Calculated properties

We ran DFT-r2SCAN on Al5PdLa [P4/mmm] and found that its field gradient Vzz (La) is 1.96 ×10²¹ V/m², its field gradient's asymmetry (La) is 0.00, its quadrupole coupling size (La) is 9.75 MHz, its highest NQR line (La) is 2.09 MHz, its field gradient Vzz (Pd) is -1.78 ×10²¹ V/m² and its field gradient's asymmetry (Pd) is 0.00.
We ran a dielectric-dependent hybrid+SOC on β-(In0.125Ga0.875)2O3/β-AlIn0.5Ga0.5O3 on β-(In0.125Ga0.875)2O3(001) and found that its electron barrier from the first layer into the second is 0.307 eV, its calculated first layer's gap is 4.739 eV and its calculated second layer's gap is 5.103 eV.
We ran r²SCAN+rVV10 on PtBa2Se [P4/mmm] and found that its volume is 34 Å³/atom.
We ran r²SCAN+U on PuURb2O6 [Fm-3m] and found that its nearest neighbours (U–O) is 2.09 Å, its nearest neighbours (Pu–O) is 2.24 Å and its nearest neighbours (Rb–O) is 3.07 Å.
When F on O's site in Ba3MgNb2O9 [P-3m1] (site 6i at 0.17 0.83 0.67) is calculated with DFT-HSE06 (remark: further charges may be stable), the transition level above valence band (+1/0) is 3.96 eV and the transition level below conduction band (+1/0) is 0.31 eV.
When RuAlO4 [Cmmm] is calculated with DFT-r2SCAN, the formation energy is -2.0 eV/atom.
We ran DFT-r2SCAN on a (10-10) slab of Be3Mn [P6_3/mmc] and found that its surface energy is 2.1 J/m2.
We ran DFT-r2SCAN on a (0 1 0) slab of Al3Co [Pnma] (outermost layer Al, subsurface CoAl) and found that its surface energy is 1.7 J/m2.
When La2Rh4GaSb3 [P-4m2] is calculated with DFT-r2SCAN, the electrons per atom (filled shells, La 5d) is 2.1, the band centre from the Fermi level (filled shells, La 5d) is -2.47 eV, the electrons per atom (filled shells, La 4f) is 0.2, the band centre from the Fermi level (filled shells, La 4f) is -1.83 eV, the electrons per atom (filled shells, Rh 4d) is 8.5 and the band centre from the Fermi level (filled shells, Rh 4d) is -2.61 eV.
We ran DFT-HSE06 on WNb4 [R-3m] and found that its lowest optical phonon at the zone centre (negative if imaginary) is 143.2 cm⁻¹.
We ran r²SCAN, against HSE06's band edges on substitutional Mn on the In site in indium monosulfide [Pnnm] and found that its defect's donor level, below the conduction-band bottom is 1.83 eV, its defect's acceptor level, above the valence-band top is 0.83 eV and its defect's deepest level, from the nearer band edge is 0.83 eV.
We ran DFT-r2SCAN on Ni12Ti3Sb [P4/mmm] and found that its plasma frequency is 1.76 eV, its rms Fermi velocity is 1.79 ×10⁵ m/s, its resistivity times mean free path is 31.8 ×10⁻¹⁶ Ω m², its lowest plasma frequency is 0.95 eV, its highest plasma frequency is 2.04 eV and its resistivity times mean free path along best axis is 23.6 ×10⁻¹⁶ Ω m².